When rhombohedral In3Al2AsSb4 [R3m] is calculated with optB88-vdW, the cell volume V (hexagonal axes) is 984.5 Å³, the number of formula units Z is 3 and the volume per atom is 32.82 Å³.

When tetragonal VCu5Al2 [P4/mmm] is calculated with r²SCAN, the cell volume V (8 atoms) is 100.9 Å³ and the volume per atom is 12.61 Å³.

When tetragonal La2CoAlO6 [P4/mmm] is calculated with SevenNet-0 (machine-learned potential), the cell volume V (Z = 1) is 113.6 Å³.

When tetragonal BaCdIn3 [I-4m2] is calculated with HSE, the cell volume V (10 atoms) is 296.0 Å³ and the volume per atom is 29.60 Å³.

We ran r2SCAN+rVV10 on trigonal ZrHfMo [P3m1] and found that its cell volume V (Z = 1) is 58.50 Å³.

We ran HISS+SOC on tetragonal Ca4BiS2I [I4/mmm] and found that its cell volume V (16 atoms) is 461.5 Å³.

We ran SevenNet-0 (machine-learned potential) on orthorhombic Y3Sc2InN6 [Cmmm] and found that its cell volume V (24 atoms) is 325.2 Å³.

When monoclinic PdAuO2 [P2/m] is calculated with r²SCAN, the cell volume V (4 atoms) is 55.07 Å³ and the volume per atom is 13.77 Å³.

We ran OFR2 on trigonal Ti2Nb2CN [P3m1] and found that its cell volume V is 78.95 Å³ and its number of formula units Z is 1.

We ran DFT-LDA on monoclinic Zn5S3Te2 [C2] and found that its cell volume V (20 atoms) is 436.1 Å³.

When triclinic Ir2Rh3Ni2 [P-1] is calculated with r²SCAN, the cell volume V is 91.18 Å³ and the number of atoms in the cell is 7.

When orthorhombic SrCuSe2 [Cmcm] is calculated with MACE-MPA-0 (machine-learned potential), the cell volume V is 427.2 Å³ and the number of atoms in the cell is 16.

When tetragonal Ag12CuIn3 [P4/mmm] is calculated with r²SCAN, the cell volume V (Z = 1) is 284.0 Å³.

We ran HSE06+D3 on monoclinic BiSb3SeTe5 [Pm] and found that its cell volume V (Z = 1) is 319.1 Å³.

We ran rev-vdW-DF2 on orthorhombic BaSnO2 [Pma2] and found that its cell volume V is 158.0 Å³ and its number of atoms in the cell is 8.

We ran r2SCAN+rVV10 on orthorhombic K3Ni2O4 [Cmcm] and found that its cell volume V is 560.2 Å³, its number of atoms in the cell is 36 and its volume per atom is 15.56 Å³.

We ran SevenNet-0 (machine-learned potential) on cubic BaCa [Pm-3m] and found that its cell volume V is 103.9 Å³ and its number of atoms in the cell is 2.

When trigonal AuInSe2 [P3m1] is calculated with GGA-PBEsol, the cell volume V (4 atoms) is 110.1 Å³.

We ran r²SCAN on monoclinic NiSbAs [P2_1/c] and found that its cell volume V is 223.3 Å³ and its number of formula units Z is 4.

We ran r²SCAN on cassiterite (SnO2) and found that its cell volume V is 72.51 Å³ and its number of atoms in the cell is 6.

When rhombohedral Mg5S3Se2 [R3m] is calculated with PET-MAD-S 1.6 (machine-learned potential), the cell volume V (hexagonal axes, 30 atoms) is 723.9 Å³.

When CdAl2O4 [P-42m] is calculated with GGA-PBEsol, the cell volume V is 91.96 Å³ and the number of formula units Z is 1.

When hexagonal KPtAs [P-6m2] is calculated with r²SCAN, the cell volume V is 78.09 Å³, the number of formula units Z is 1 and the volume per atom is 26.03 Å³.

We ran r²SCAN on RbNbF6 [Fm-3m] and found that its cell volume V is 841.9 Å³ and its number of atoms in the cell is 32.

When hexagonal ThS2 [P6_3/mmc] is calculated with r2SCAN+D4, the cell volume V is 171.4 Å³ and the number of formula units Z is 2.

We ran GGA-PBE on monoclinic KMgCoH6 [C2/m] and found that its cell volume V is 248.4 Å³ and its number of atoms in the cell is 18.

We ran r²SCAN on tetragonal Mn4Co2NiPd [P4/mmm] and found that its cell volume V (8 atoms) is 101.5 Å³.

We ran optB86b-vdW on trigonal BaSi2 [P-3m1] and found that its cell volume V (Z = 1) is 75.36 Å³.

We ran r2SCAN+rVV10 on Cs2Te [Fm-3m] and found that its cell volume V is 695.8 Å³ and its number of formula units Z is 4.

When Li2YLuPt2Ge2 [P-4m2] is calculated with r²SCAN, the cell volume V (8 atoms) is 134.6 Å³.

We ran rigid-ion Morse (force field) on TiO2 [P3221] and found that its cell volume V is 172.7 Å³, its number of formula units Z is 3 and its volume per atom is 19.19 Å³.

When NbRu8 [I4/mmm] is calculated with GGA-PBEsol, the cell volume V is 248.9 Å³ and the number of atoms in the cell is 18.